InAu2Ti in P4/mmm, #123 by PBEsol+DMFT → electronic heat capacity coefficient γ 13.896 mJ/(mol K²)
InCuPd4 in C2/m, #12 by PBEsol+DMFT → electronic heat capacity coefficient γ 4.440 mJ/(mol K²)
CuNb2CS2 in P3m1, #156, under 10 GPa by PBEsol+DMFT → electronic heat capacity coefficient γ 3.966 mJ/(mol K²)
Rh2BaO6 in P-31m, #162, cell parameters taken from CaRh2O6 by PBEsol+DMFT → electronic heat capacity coefficient γ 11.160 mJ/(mol K²)
Cu3Au-type NiPt3, [110]–[001] shear strain: +2.25% by PBEsol+DMFT → electronic heat capacity coefficient γ 25.804 mJ/(mol K²)
Sn4VSe10 in C2/m, #12, sheet, 2-layer-thick film by PBEsol+DMFT (remark: doubtful: the cells may differ in a second way, such as a distortion that only some of them made, so their differences needn't come from the stated change) → electronic heat capacity coefficient γ 17.49 mJ/(mol K²)
Co5Mn3 in Pmm2, #25, +3% biaxial strain parallel to (001) by PBEsol+DMFT → electronic heat capacity coefficient γ 53.072 mJ/(mol K²)
NiAs-type vanadium(II) sulfide (VS) by PBEsol+DMFT → electronic heat capacity coefficient γ 6.720 mJ/(mol K²)
NiFeGe in P-62m, #189 by PBEsol+DMFT → electronic heat capacity coefficient γ 30.18 mJ/(mol K²)
Al3TaTi2 in Cmmm, #65, uniaxial strain ∥ [100]: -1.2% by PBEsol+DMFT → electronic heat capacity coefficient γ 10.380 mJ/(mol K²)
NiLa5Te2 in Pbam, #55 by PBEsol+DMFT → electronic heat capacity coefficient γ 31.784 mJ/(mol K²)
AgCuNi6Co4 in I4/mmm, #139 by PBEsol+DMFT → electronic heat capacity coefficient γ 250.1 mJ/(mol K²)